Computed values

Task: estimate the BLYP result for Al2Sr2Si2P3N3 (P1) (remark: doubtful: it includes the strain energy of another functional's geometry).
Answer: formation energy -0.9 eV/atom